DFT results

When ordered Cs2Mg0.5Cd2.5Te4 [I222, #23] is calculated with r2SCAN+rVV10, the formation energy is -0.9 eV per atom.
When PtZn2 [Immm, #71] is calculated with r2SCAN meta-GGA, the bulk resistivity times mean free path along the axis where the product is largest is 12.8 ×10⁻¹⁶ Ω m².